- PbSb2O6-type strontium metaantimonate: BLYP+D4 volume of the unit cell 132.3 Å³, number of formula units Z 1, volume per atom 14.70 Å³
- Co6BSiGe [P-6]: LDA volume of the unit cell 88.31 Å³, number of formula units Z 1
- Li2O [P42/mnm]: SevenNet-0 (machine-learned potential) volume of the unit cell 59.27 Å³, number of formula units Z 2, volume per atom 9.878 Å³
- Ta₃Te₂Cl₅ [P1̄]: r2SCAN+rVV10 volume of the unit cell (20 atoms) 478.0 Å³
- CaPt₂As [Pnma]: r2SCAN+rVV10 volume of the unit cell (16 atoms) 292.3 Å³, volume per atom 18.27 Å³
- HgCd₄Te₅ [R3m]: r2SCAN+rVV10 volume of the unit cell (hexagonal axes) 1039 Å³, number of atoms in the cell 30
- Cs2CaI4 [I4/mmm]: r²SCAN volume of the unit cell (Z = 2) 725.1 Å³
- Na₃HF₂ [P3̄m1]: LDA volume of the unit cell (Z = 1) 70.87 Å³, volume per atom 11.81 Å³
- K4GaTaCl12 [R-3m]: PBEsol volume of the unit cell (hexagonal axes, 54 atoms) 1456 Å³, volume per atom 26.95 Å³
- lithium superoxide [P2₁/c]: PBEsol volume of the unit cell 116.6 Å³, number of atoms in the cell 12, volume per atom 9.716 Å³
- NaGdTi2O6 [Pmn21]: r²SCAN volume of the unit cell (Z = 2) 222.4 Å³
- Co2Sn3Pb [Fmm2]: r²SCAN volume of the unit cell (24 atoms) 448.0 Å³, volume per atom 18.67 Å³
- HfZrTiSiO₈ [Imm2]: MACE-MPA-0 (machine-learned potential) volume of the unit cell 267.2 Å³, number of atoms in the cell 24
- Mg₂Ga₂O₅ [C2/m]: r²SCAN volume of the unit cell (36 atoms) 361.4 Å³
- Ni2TiSi [P63/mmc]: r²SCAN volume of the unit cell (8 atoms) 98.80 Å³, volume per atom 12.35 Å³
- Ba₄CdO₅ [I4/mmm]: WC volume of the unit cell 387.3 Å³, number of formula units Z 2, volume per atom 19.36 Å³
- Sr₂AgZn [Fm3̄m]: PBEsol volume of the unit cell (16 atoms) 450.8 Å³
- hafnium dodecaboride [Fm3̄m]: PBEsol volume of the unit cell (52 atoms) 397.2 Å³
- iridium(IV) sulfide [P4₂/mnm]: rSCAN volume of the unit cell (6 atoms) 105.7 Å³
- LaCrH₆ [R3̄m]: PBEsol (remark: not the ground state) volume of the unit cell (hexagonal axes, Z = 3) 215.6 Å³
- Al4As3Sb [P-4m2]: MACE-MPA-0+D3(BJ) (machine-learned potential) volume of the unit cell 192.2 Å³, number of formula units Z 1
- La2Si2O7 [Fd-3m]: MACE-MPA-0 (machine-learned potential) volume of the unit cell 1010 Å³, number of formula units Z 8
- Ta₄N₃ [I4/mmm]: r²SCAN volume of the unit cell 164.6 Å³, number of atoms in the cell 14
- NbRhIrIn [I4̄m2]: r²SCAN volume of the unit cell 129.2 Å³, number of atoms in the cell 8
- GaAl₃P₂Sb₂ [P4̄m2]: r2SCAN+D4+SOC volume of the unit cell 194.1 Å³, number of atoms in the cell 8, volume per atom 24.26 Å³
- KCuSe [P6₃/mmc]: PBE volume of the unit cell (Z = 2) 150.3 Å³
- CsNa₂As [Fm3̄m]: PET-OMAD-S (machine-learned potential) volume of the unit cell 448.5 Å³, number of formula units Z 4
- AlCoPtNi [Pmm2]: EAM (force field) volume of the unit cell (4 atoms) 52.30 Å³, volume per atom 13.08 Å³
- Ir₃Pt [P4/mmm]: r²SCAN volume of the unit cell (4 atoms) 57.91 Å³
- Ga4SbAs3 [P-43m]: GFN1-xTB (tight binding) volume of the unit cell (8 atoms) 202.6 Å³
- carbon ditelluride [P4₂/mnm]: HSE06+D3 volume of the unit cell (6 atoms) 242.1 Å³
- Ta₂HfSiC₄ [P3m1]: PBEsol volume of the unit cell (Z = 1) 106.3 Å³